First-principles data

When La4Mn3TiO12 (P-1) is calculated with r2SCAN+U, the energy above the ground-state hull is 0.0 meV/atom and the crystallographic density Dx is 6.36 g/cm^3.

When C₂H₈I₂N₄S₂ (C2/c, no. 15) is calculated with r2SCAN+rVV10, the energy above the ground-state hull is 88 meV/atom, the E_coh is 3.71 eV/atom, the crystallographic density Dx is 2.69 g/cm^3 and the energy of formation including the spin-orbit interaction is -0.248 eV/atom.